With mBEEF, we obtain for orthorhombic Mo2AsP (Pmc21, No. 26) a unit-cell volume of 119.7 Å³ and a number of formula units Z of 2. With DFT-r2SCAN, we obtain for tetragonal perovskite SnTiO3 (P4mm) a unit-cell volume (Z = 1) of 66.30 Å³. Calculations on rhombohedral PbBi2S4 (R-3m, No. 166) with DFT-r2SCAN yield a unit-cell volume (hexagonal axes, Z = 3) of 572.0 Å³. Calculations on rhombohedral MgIn2Se4 (R-3m, No. 166) with rev-vdW-DF2 yield a unit-cell volume (hexagonal axes, 21 atoms) of 579.6 Å³. Calculations on tetragonal Ni2O(SO4) (I41/amd, No. 141) with DFT-HSE06 yield a unit-cell volume of 349.1 Å³ and a number of formula units Z of 4. Calculations on trigonal YGaGe (P3m1, No. 156) with DFT-r2SCAN yield a unit-cell volume (3 atoms) of 63.09 Å³. Calculations on Ti4ZnPbC2 (P-6m2) with DFT-PBE yield a unit-cell volume of 118.9 Å³ and a number of atoms in the cell of 8. Calculations on trigonal Zr10BSb6 (P-31m, No. 162) with DFT-r2SCAN yield a unit-cell volume (17 atoms) of 360.1 Å³. Calculations on tetragonal Zr2P (P4/nmm, No. 129) with DFT-HSE06 yield a unit-cell volume of 110.1 Å³ and a number of atoms in the cell of 6. Calculations on tetragonal Fe2PtAl3 (P4/mmm, No. 123) with DFT-r2SCAN yield a unit-cell volume of 73.94 Å³ and a number of atoms in the cell of 6. With DFT-HSE06, we obtain for rhombohedral In4AlPSb4 (R3m, No. 160) a unit-cell volume (hexagonal axes) of 957.8 Å³ and a number of atoms in the cell of 30. Calculations on rhombohedral NaBiSTe (R3m, No. 160) with DFT-r2SCAN yield a unit-cell volume (hexagonal axes) of 339.1 Å³ and a number of atoms in the cell of 12. Calculations on monoclinic InSn3Bi (P21/m, No. 11) with DFT-PBEsol yield a unit-cell volume (Z = 2) of 271.9 Å³. Calculations on tetragonal LaB4 (P4/mbm, No. 127) with vdW-DF2 yield a unit-cell volume of 232.6 Å³ and a number of atoms in the cell of 20. With vdW-DF2, we obtain for tetragonal HfGeSi2O8 (I-4m2, No. 119) a unit-cell volume (Z = 2) of 264.6 Å³. With DFT-r2SCAN, we obtain for tetragonal V2WMo5 (I4/mmm, No. 139) a unit-cell volume (16 atoms) of 240.8 Å³.